{"compound": "C12H12CoN4O4", "space_group": "C2/c", "method": "r²SCAN+rVV10 shifted to the HSE06 gap", "n(589 nm) at 10° from c": 1.63, "refractive index for 589 nm light polarised parallel to the b-axis": 1.72, "refractive index n for 589 nm light polarised nearly normal to the b–c plane": 1.88}
{"compound": "Ge7Si3", "space_group": "R3m", "system": "+0.8% biaxial strain in the (11-20) plane", "method": "DFT (PBEsol)", "remark": "without LO-TO splitting", "highest phonon wavenumber at q = 0 (without LO–TO splitting) [1/cm]": 455}
{"compound": "Hf4Fe3Pd", "space_group": "No. 47", "method": "r²SCAN + SOC", "MAE per unit volume [MJ/m³]": 1.49, "E_MAE [meV per magnetic atom]": 0.41, "spin-only magnetisation [T]": 0.18}
{"compound": "BiSc3Te2", "space_group": "I4/mmm", "method": "r2SCAN meta-GGA", "resistivity temperature coefficient α at 300 K [% per K]": 0.35, "electrical resistivity at 77 K [micro-ohm cm]": 9.1, "resistivity of a 8 nm nanowire along the most favorable of the three axes at 300 K [micro-ohm cm]": 48, "current-weighted electron mean free path at 300 K [nm]": 3.3, "Drude relaxation time at 300 K [fs]": 5.5, "carrier thermal conductivity at 300 K according to the Wiedemann–Franz law [W m⁻¹ K⁻¹]": 16}
{"compound": "WSi2 in contact with InAlAs2(110)", "method": "r²SCAN with HSE06 band edges", "remark": "this method failed a lab check: a barrier's change between two contacts on one III–V crystal; this method failed a lab check: a barrier's change between two nitrides or other such compounds on Si or Ge", "electron injection barrier [eV]": 0.403, "hole injection barrier [eV]": 0.957}
{"compound": "Na2TiO3", "space_group": "No. 15", "method": "r2SCAN meta-GGA", "elastic constant C11 [GPa]": 147, "elastic constant C12 [GPa]": 45.8, "elastic constant C13 [GPa]": 46.2, "elastic constant C22 [GPa]": 99.5, "elastic constant C23 [GPa]": 67.4, "elastic constant C33 [GPa]": 146}
{"compound": "Ba3MgIr2O9", "space_group": "No. 164", "method": "r2SCAN meta-GGA", "√⟨u²⟩ per Cartesian component for Ba at 298 K [Å]": 0.073, "√⟨u²⟩ per Cartesian component for Mg at 298 K [Å]": 0.074, "√⟨u²⟩ per Cartesian component for Ir at 298 K [Å]": 0.050, "√⟨u²⟩ per Cartesian component for O at 298 K [Å]": 0.082}
{"compound": "Mg6AgGa2", "space_group": "C2/m", "method": "r2SCAN meta-GGA", "remark": "metallic, and in good metals electrons carry most of the heat", "Pugh's ratio B/G": 3.86, "longitudinal sound velocity [km s⁻¹]": 4.28, "transverse elastic wave velocity vt [km s⁻¹]": 1.88, "average elastic wave velocity vm [km s⁻¹]": 2.12, "ΘD [K]": 234, "minimal lattice thermal conductivity (k_min) [W m⁻¹ K⁻¹]": 0.62}
{"compound": "Ba3PdTe2O9", "space_group": "No. 164", "method": "r2SCAN meta-GGA", "elastic constant C11 [GPa]": 201, "elastic constant C12 [GPa]": 84.8, "elastic constant C13 [GPa]": 86.5, "elastic constant C33 [GPa]": 207, "elastic constant C44 [GPa]": 61.8, "elastic constant C14 [GPa]": -2.8}
{"compound": "Ti3NbIn2N2", "space_group": "P3m1", "method": "r2SCAN meta-GGA", "imaginary dielectric function ε2 (interband only) at 0.5 eV": 50, "imaginary dielectric function ε2 (interband only) at 0.75 eV": 32, "imaginary dielectric function ε2 (interband only) at 1 eV": 30, "imaginary dielectric function ε2 (interband only) at 1.25 eV": 24, "imaginary dielectric function ε2 (interband only) at 1.5 eV": 20, "imaginary dielectric function ε2 (interband only) at 2 eV": 23}
{"compound": "NaLiPuCl6", "space_group": "No. 163", "method": "r²SCAN+rVV10", "Nv at 300 K [cm⁻³]": 1.1e+20, "VB1–VB2 splitting in the spin channel of the VBM [eV]": 0.00, "ΔE to VB top of opposite spin [eV]": 0.75}
{"compound": "Ca2LaAu2", "space_group": "No. 59", "method": "r2SCAN meta-GGA", "unscreened free-carrier plasma energy ħω_p [eV]": 2.85, "smallest principal Drude plasma energy ħω_p [eV]": 2.05, "lowest plasmon energy [eV]": 10.86, "Q_LSP (−ε′/ε″) at 633 nm": 0.76, "solar absorptivity of the opaque material [%]": 38, "light transmittance τv of a 10 nm layer [%]": 46}